First-principles data

Meep, on r2SCAN gives InN (P6_3mc, hexagonal) a wire-grid extinction ratio at 193 nm of 35.9 dB and a wire-grid transmittance at 193 nm of 29 %.